Computed values

Task: estimate the r2SCAN result for Ag$_{2}$HfTiO$_{5}$ (space group #1).
Answer: volume 13.6 Å³ per atom

Q: What does PBEsol+U give for CaTiSeO$_{6}$ (space group #149) (at the lattice parameters of CaGeSeO$_{6}$)?
A: The computed smallest direct gap is 2.447 eV.

Task: estimate the r2SCAN result for Li2MgNpSe4 (space group P2/m).
Answer: electrons per atom (filled shells, Np 6d) 2.3, electrons per atom (filled shells, Np 5f) 4.0, band centre from the valence band top (filled shells, Np 5f) -0.83 eV, electrons per atom (filled shells, Se 4p) 4.9 and band centre from the valence band top (filled shells, Se 4p) -1.93 eV

Q: What does LDA give for BaTaNO$_{2}$ (space group #99)?
A: The computed smallest direct gap is 0.620 eV.

Task: estimate the PBEsol result for Nb$_{2}$CrMn$_{3}$Ru$_{6}$ (space group #12).
Answer: net moment 1.05 μB per atom

Task: estimate the rVV10 result for a two-dimensional structure of TiP$_{2}$O$_{6}$F$_{2}$ (space group #164) (2L).
Answer: surface electron affinity 5.67 eV

Q: What does r2SCAN with HSE06 band edges give for the Cu interstitial (Cu$_\text{i}$) in monoclinic Ga$_{2}$O$_{3}$?
A: The unpaired electrons (charge +3) is 2, the unpaired electrons (charge +2) is 1 and the unpaired electrons (charge +1) is 0.00.

Q: What does r2SCAN give for Hf$_{3}$NbC$_{2}$N$_{2}$ (space group #166)?
A: The states at the Fermi level per eV per atom of its element (Hf 5d) is 0.36, the states at the Fermi level per eV per atom of its element (Nb 4d) is 0.55, the states at the Fermi level per eV per atom of its element (C 2p) is 0.14 and the states at the Fermi level per eV per atom of its element (N 2p) is 0.11.

Q: What does r2SCAN give for Nb$_{5}$In$_{3}$ (space group #65)?
A: The volume is 19.1 Å³ per atom.

Task: estimate the HSE06 result for AuCdAlS3 (space group Cm).
Answer: energy of formation -0.71 eV per atom

Q: What does HSE06+D3(BJ) give for Te$_{2}$Se (space group #160)?
A: The computed smallest direct gap is 0.956 eV.

Task: estimate the Boltzmann equation in PET-OMat, on a structure that the potential relaxed and DFT didn't result for SrCuF$_{4}$ (space group #140) (temperature: 300) (remark: without scattering by spins).
Answer: lattice thermal conductivity along b at 300 K by the Boltzmann equation in a learned potential 3.55 W/(m K) and lattice thermal conductivity along c at 300 K by the Boltzmann equation in a learned potential 3.72 W/(m K)